Computed values

With r²SCAN, we obtain for an arsenic–fluorine defect pair (As_N–F_i) in wurtzite GaN (space group P63mc) (remark: the host may rearrange around As_N–F_i(+1); As_N–F_i can rearrange into a lower defect) a transition level (+/-) above Ev of 0.95 eV.

With r2SCAN with HSE06 band edges, we obtain for the hydrogen interstitial (H_i) in Na3AsS3 (space group P213) a donor level (+/0) above Ev of 1.70 eV, a donor level (+/0) below Ec of 1.73 eV, an acceptor level (0/-) above Ev of 1.95 eV and an acceptor level (0/-) below Ec of 1.49 eV.